Computed values

formula & symmetry & method & result \\
\hline
Cs₃MgCl₅ & #140 & r2SCAN+U, scaled to measurement & Mn²⁺ luminescence energy from r2SCAN+U 2.31 eV \\
Li₂CdSiSe₄ & #82 & HSEsol & theoretical lowest direct bandgap 3.52 eV; mass density 4.13 g/cm^3; energy relative to competing phases 6 meV per atom \\